K₇LiTe (space group P-6m2) was studied in PBEsol, where its line resistivity at 8 nm linewidth and 300 K (square cross-section) equals 24.8 μΩ-cm.